Within DFT-PBEsol, TiSiO4 (space group I-4) is found to have a unit cell volume (Z = 2) of 245.5 Å³. Within hybrid DFT (HSE06), LaInAsN (space group P63mc) is found to have a cell volume V of 181.0 Å³, a number of formula units Z of 2 and a volume per atom of 22.63 Å³. ferroelectric LiTaO3 (space group R3c) was studied in DFT-PBEsol, where its unit-cell volume (hexagonal axes) equals 315.8 Å³ and its number of atoms in the cell equals 30. Within DFT (r2SCAN), Sc3MgC4 (space group No. 71) is found to have a unit cell volume of 226.4 Å³, a number of formula units Z of 2 and a volume per atom of 14.15 Å³. Na3V5O14 (space group No. 157) was studied in PBE+U, where its conventional cell volume (22 atoms) equals 332.6 Å³ and its volume per atom equals 15.12 Å³. Within DFT (LDA), ZrOS (space group No. 198) is found to have a cell volume of 177.3 Å³ and a number of atoms in the cell of 12. Within MS0, ZrPtGa (space group No. 194) is found to have a conventional cell volume (Z = 2) of 101.3 Å³. Ga4SnS7 (space group Pc) was studied in MS2, where its volume of the conventional unit cell equals 563.8 Å³ and its number of formula units Z equals 2. CuSnSb2 (space group Cmmm) was studied in DFT-PBEsol, where its conventional cell volume equals 188.7 Å³, its number of atoms in the cell equals 8 and its volume per atom equals 23.59 Å³. Ta8Hg (space group I4/mmm) was studied in r²SCAN+D3(BJ)-ATM+SOC, where its unit cell volume equals 324.8 Å³ and its number of atoms in the cell equals 18. Within PET-OMat-S (machine-learned potential), Cu2CdSiS3Se (space group No. 8) is found to have a cell volume V (Z = 2) of 325.1 Å³ and a volume per atom of 20.32 Å³. Within DFT-PBEsol, Li3BaSr2P3 (space group No. 155) is found to have a unit cell volume (hexagonal axes) of 613.0 Å³ and a number of atoms in the cell of 27. Lu2O2S (space group No. 164) was studied in r²SCAN+rVV10, where its cell volume V equals 76.70 Å³, its number of atoms in the cell equals 5 and its volume per atom equals 15.34 Å³. ZnSiS3 (space group No. 160) was studied in optB88-vdW, where its volume of the conventional unit cell (hexagonal axes, Z = 3) equals 288.1 Å³. Within DFT (r2SCAN), Ca5MgAu6 (space group No. 71) is found to have a conventional cell volume (24 atoms) of 539.8 Å³. MgFeF5 (space group No. 15) was studied in r²SCAN+U, where its unit cell volume equals 343.6 Å³, its number of atoms in the cell equals 28 and its volume per atom equals 12.27 Å³. Within DFT (r2SCAN), Sr2Pd2Zn (space group Immm) is found to have a cell volume V (Z = 2) of 240.1 Å³ and a volume per atom of 24.01 Å³. NaCuS (space group No. 160) was studied in HSE06+D3, where its unit cell volume (hexagonal axes) equals 165.6 Å³ and its number of formula units Z equals 3. Zr4GaO2S (space group No. 187) was studied in DFT-PBEsol, where its conventional cell volume equals 119.0 Å³ and its number of formula units Z equals 1. Zr5Nb3 (space group No. 123) was studied in PET-OMAD-S (machine-learned potential), where its cell volume equals 161.2 Å³, its number of formula units Z equals 1 and its volume per atom equals 20.15 Å³. Within r²SCAN+rVV10, KMg3In5Te12 (space group P1) is found to have a unit cell volume of 765.9 Å³, a number of formula units Z of 1 and a volume per atom of 36.47 Å³. LuBiO4 (space group No. 15) was studied in DFT (r2SCAN), where its volume of the conventional unit cell (24 atoms) equals 305.2 Å³ and its volume per atom equals 12.72 Å³. La2AgCu (space group No. 225) was studied in DFT-PBEsol, where its conventional cell volume (16 atoms) equals 398.3 Å³. Within DFT (r2SCAN), ScZr4N (space group No. 15) is found to have a unit cell volume of 488.6 Å³ and a number of atoms in the cell of 24. Within DFT (r2SCAN), MgHg2Cd2Te5 (space group No. 8) is found to have a volume of the unit cell (20 atoms) of 700.8 Å³. Within DFT (r2SCAN), V64PtSi31C32 (space group No. 187) is found to have a volume of the unit cell of 1435 Å³, a number of formula units Z of 1 and a volume per atom of 11.21 Å³. SrSnP2O8 (space group No. 12) was studied in mBEEF, where its cell volume V equals 326.3 Å³ and its number of formula units Z equals 2. NaCuSe2 (space group No. 58) was studied in DFT (r2SCAN), where its cell volume equals 180.0 Å³ and its number of atoms in the cell equals 8. NaSrAs (space group No. 129) was studied in DFT-PBE, where its cell volume equals 167.4 Å³ and its number of atoms in the cell equals 6. SnSi3O8 (space group No. 47) was studied in DFT (LDA), where its unit cell volume equals 105.5 Å³ and its number of atoms in the cell equals 12. C8H19N2O2PS2 (space group No. 2) was studied in r²SCAN+rVV10, where its cell volume (Z = 2) equals 637.8 Å³. Sc4C2SbAs (space group No. 38) was studied in DFT (r2SCAN), where its unit cell volume (16 atoms) equals 276.5 Å³.